Calculated properties

HSE06 hybrid DFT gives CoO2 (cobalt dioxide) in Pbcn a sizes of the largest moments within atomic spheres (O) of 0.40 μB and a sizes of the largest moments within atomic spheres (Co) of 0.16 μB. HSE06 hybrid DFT predicts that Si on Al's site next to a vacancy of As in zinc-blende AlAs in F-43m (remark: Si_Al–v_As can rearrange into a lower defect) has a binding energy (positive if they attract) (Si_Al(+1) + v_As(+1) → Si_Al–v_As(+2)) of -0.09 eV, a binding energy (positive if they attract) (Si_Al(+1) + v_As(-1) → Si_Al–v_As(0)) of 0.68 eV and a binding energy (positive if they attract) (Si_Al(+1) + v_As(-1) + e⁻ → Si_Al–v_As(-1)) of 1.19 eV.